Simulation summary

Within r2SCAN+rVV10, a-SiN:H (52 at.% Si, 34 at.% N and 14 at.% H, density 2.393 g/cm³) (remark: a learned potential made the glass) is found to have a mean Born effective charge of hydrogen of -0.44 e, a mean Born effective charge of nitrogen of -2.83 e and a mean Born effective charge of silicon of 1.95 e.
Within r2SCAN, a neutral V_{Ir} center in Heusler Ir2MnGa (Ir-rich) is found to have an E_f of 0.5 eV.